With r2SCAN, we obtain for Sr6GaRu2O12 (C2/m) a vibrational contribution to the free energy at 50 K of 53 meV atom⁻¹, a vibrational contribution to the free energy at 100 K of 51 meV atom⁻¹, a vibrational contribution to the free energy at 200 K of 39 meV atom⁻¹, a vibrational contribution to the free energy at 298 K of 18 meV atom⁻¹, a vibrational contribution to the free energy at 600 K of -83 meV atom⁻¹ and a vibrational contribution to the free energy at 1000 K of -275 meV atom⁻¹.
With HSE06, we obtain for tetragonal CdSnP2(100) grown on cubic CuBr(100), lattice match 2 (remark: not checked against measurements) a ΔE_v (CdSnP2 relative to CuBr) of 0.58 eV and a ΔE_c (CdSnP2 relative to CuBr) of -0.40 eV.
Calculations on C3H10N9NaO5 (Pc) with HSE06 yield a calculated E_g of 4.08 eV.
With PET-OMAD-S (machine-learned potential), we obtain for ZnCd4S3Se2 (R3m) a Voigt–Reuss–Hill shear modulus of 18.32 GPa, a VRH Young's modulus of 49.74 GPa, a C11 of 87.12 GPa, a C12 of 44.95 GPa, a C13 of 40.84 GPa and a C33 of 97.52 GPa.
Calculations on Zr2GeTe (R3m) with r2SCAN yield a mean atomic volume of 22.7 Å³/atom.
With r2SCAN+rVV10 with HSE06 band edges, we obtain for P63/mmc NbSe2(0001) on Pm-3m CsHgF3(110) (remark: this method failed a lab check: a barrier's change between two metals on one substrate) an electron Schottky barrier of 0.676 eV and a hole Schottky barrier of 1.66 eV.
With HSE06, we obtain for BaIn2 (P6/mmm) (remark: without LO-TO splitting) a highest-frequency Γ mode without LO–TO splitting of 156 cm^-1.
Calculations on a Mg(Ni) center in Ni2In3 (P-3m1) (substitution level 1/12) with r2SCAN yield a cell length a of 4.412 Å, a lattice parameter c of 5.351 Å, an average distance from the dopant site to its 11 nearest neighbors of 2.842 Å and a volume change per atom of 2.554 %.
With r2SCAN with HSE06 band edges, we obtain for Sc on Mg's site in Mg2Si (Fm-3m) (in the growth that favours it most) (remark: further charges may be stable) a formation energy (charge +1, Fermi level at VBM) of 0.13 eV and a formation energy (charge 0, Fermi level at VBM) of 0.68 eV.
Calculations on SrO (P63/mmc) with AM05 yield a ΔE_f of -2.65 eV per atom. When SrO (Fm-3m) is measured, the formation enthalpy is -590.6 kJ/mol (298.15 K).
Calculations on Sc2GeN (P63/mmc) with r2SCAN yield a bulk modulus B of 131 GPa.
Calculations on a (130)-oriented Hf2ZrSnN surface (Cmcm) with r2SCAN yield a surface energy of 1.46 J/m2.
Calculations on Hg3SeTe2 (Cm) (Imm2 ordered phase) with SCAN+rVV10 (remark: doubtful: it includes the strain energy of another functional's geometry) yield a ΔE vs. Cc order of 0.534 meV atom⁻¹.
Calculations on Zr4Mo4Ge3C5 (P-3m1) with r2SCAN with the coupling to phonons yield a linear specific heat coefficient at the r2SCAN level of 20.42 mJ/(mol K²).
With r2SCAN + SOC, we obtain for RhAsS (Pca21) a hole-band spin splitting of 7 meV and a CB spin splitting of 29 meV.
Calculations on BaCoRhGe2 (I-4m2) with PBEsol+DMFT yield a largest persistent d-electron local moment in the paramagnet of 0.117 Bohr magnetons, a maximum instantaneous local moment of a d shell of 1.422 Bohr magnetons and a mass enhancement factor of 1.194.